Simulation summary

Compound; Space group; Case; Theory; Remark; Result
Bi2Se2S; R3m, rhombohedral; bismuth-site vanadium, site 3a at 0 0 0.2; r2SCAN+rVV10 with HSE06 band edges; -; "(2+/+) thermodynamic transition level above the valence band edge 0.45 eV; (2+/+) thermodynamic transition level below the conduction band edge 0.66 eV; (+/0) thermodynamic transition level above the valence band edge 0.47 eV; (+/0) thermodynamic transition level below the conduction band edge 0.64 eV; (0/-) thermodynamic transition level above the valence band edge 0.93 eV; (0/-) thermodynamic transition level below the conduction band edge 0.18 eV"
cubic CdS(110) covered by SiO2(100) [P41212]; -; -; r2SCAN+rVV10; -; shortest nearest-neighbour distance across the interface 2.13 Å
Cu4HfMg; F-43m, cubic; -; SCAN; -; electronic DOS in a window of about ±0.2 eV centered on the Fermi energy 0.312 states/eV per atom
Ba2Sr9Ca; P4/mmm; -; r2SCAN meta-GGA; -; ΔHf 0.01 eV atom⁻¹
TiTe2/1L MoSe2 junction; -; -; r2SCAN+rVV10; -; "work of separation without relaxation 0.278 J/m²; interlayer spacing at the contact 3.61 Å; work function Φ of the contact 5.03 eV; VL shift on addition of the two-dimensional layer -0.0662 eV"
PtMn2W; P4/mmm, tetragonal; +1.6% uniaxial strain along [110], other dimensions held; GGA-PBEsol; -; "electronic DOS in a window of about ±0.2 eV centered on the Fermi energy 0.807 states/eV per atom; average vF 3.684 10⁵ m/s; spin polarisation in the vicinity of the Fermi level -36.45 %; largest local spin magnetic moment μ_spin 1.213 μ_B; E_strained − E_unstrained 5.198 meV/atom; σ_uniaxial (tensile > 0) 7.833 GPa"
53ZnO-34SnO2-13WO3 glass (mol%); -; -; r2SCAN+rVV10; a learned potential made the glass; "mean Born effective charge of oxygen -2.05 e; mean Born effective charge of tin 4.05 e; mean Born effective charge of tungsten 5.64 e; mean Born effective charge of zinc 2.23 e"
MgRh2NiC; P4/mmm; -; MACE-MPA-0 (machine-learned potential); -; lowest zone-center optical phonon frequency (negative if imaginary) 78.59 cm^-1